First-principles data

AlCuTm in No. 189 | r2SCAN | superconducting temperature at other mu star without 4f moments (0.10): 0.55 K | superconducting temperature at other mu star without 4f moments (0.16): 0.00 K
Ga3Sc4N7 in No. 71 | r2SCAN | density: 5.465 g/cm³ | mean distance to the nearest neighbour: 2.149 Å | lattice constant a: 3.098 Å | lattice constant b: 4.464 Å | lattice constant c: 21.40 Å | mean distance from the Ga site to its 6 nearest neighbours: 2.167 Å
Ni4B3 in No. 62 | r2SCAN | elastic constant (C11): 421 GPa | elastic constant (C12): 222 GPa | elastic constant (C13): 186 GPa | elastic constant (C22): 393 GPa | elastic constant (C23): 223 GPa | elastic constant (C33): 419 GPa
amorphous silicon aluminum oxynitride (Al/(Si+Al) = 0.06, N/(N+O) = 0.88) | r2SCAN with HSE06's shift (remark: a learned potential made the glass) | calculated Tauc gap: 4.717 eV | refractive index at 633 nm: 1.969
Sc4Np4O11 in Pm | r2SCAN | net magnetic moment: 0.00 μB/atom
monoclinic zirconia, Ge_i diffusion, q=+4 | r2SCAN | migration barrier (within the (1 0 0) plane): 2.63 eV | upper bound on the migration barrier (in all three dimensions): 2.74 eV
Mn6NdGe6 in No. 191 | r2SCAN | resistivity times mean free path along worst axis: 78.3 ×10⁻¹⁶ Ω m²
AlY2Te in No. 63 | r2SCAN | bulk modulus: 65 GPa
uranium (U) in No. 63 | r2SCAN (remark: metallic, and in good metals electrons carry most of the heat) | bulk over shear modulus: 1.32 | longitudinal sound speed: 4.00 km/s | transverse sound speed: 2.46 km/s | mean sound speed: 2.71 km/s | Debye temperature: 300 K | minimum lattice thermal conductivity: 0.68 W/(m K); vs experiment: longitudinal speed of sound 3370 m/s, or 3.37 km/s (α), transverse speed of sound 2 km/s (polycrystal, 293 K), Debye temperature 248.2 K (from elastic constants)
Ti4Ni3PtGe4 in P-43m | LDA | formation energy: -0.79 eV/atom
MoSbS4 in No. 1 | r2SCAN+rVV10 | formation energy: -0.57 eV/atom
MgAl2Se4 (0001) (R-3m)/YAlO3 (110) (Pnma) stack | r2SCAN+rVV10 with HSE06 band edges | valence offset (film less substrate): 2.17 eV | conduction offset (film less substrate): -3.23 eV